Computed values

formula & symmetry & method & result \\
\hline
LuCm(PO4)2 & I-4m2 & r²SCAN & total magnetic moment 7 μB per formula unit; J$_{s}$ 0.56 T \\
Ba$_{4}$CmIr$_{3}$O$_{12}$ & C2/m & r²SCAN & total magnetic moment 0.00 μB per formula unit \\
Ba$_{2}$CmSbO$_{6}$ & R$\bar{3}$ & r²SCAN & total magnetic moment 0.00 μB per formula unit \\
CeCm$_{5}$N$_{6}$ & C2/m & r²SCAN & total magnetic moment 0.00 μB per formula unit \\
TlCm$_{5}$Se$_{8}$ & I$\bar{4}$ & r²SCAN+rVV10 & total magnetic moment 7 μB per formula unit; J$_{s}$ 0.23 T \\